Formula & Symmetry & Theory & Result \\
\hline
GaCoTlO$_4$ & Imma, #74 & r2SCAN+U & 4s-projected electron count per Ga site in the occupied bands 0.5; occupied Ga 4s band center relative to the valence band maximum -5.97 eV; 4p-projected electron count per Ga site in the occupied bands 0.8; occupied Ga 4p band center relative to the valence band maximum -3.84 eV; 2p-projected electron count per O site in the occupied bands 5.0; occupied O 2p band center relative to the valence band maximum -2.84 eV \\
V$_2$Fe$_3$P$_6$O$_{24}$Te & P1, #1 & r2SCAN+U & 3d-projected electron count per Fe site in the occupied bands 5.6; occupied Fe 3d band center relative to the valence band maximum -7.61 eV; 3d-projected electron count per V site in the occupied bands 3.2; occupied V 3d band center relative to the valence band maximum -1.97 eV; 3p-projected electron count per P site in the occupied bands 1.0; occupied P 3p band center relative to the valence band maximum -7.13 eV \\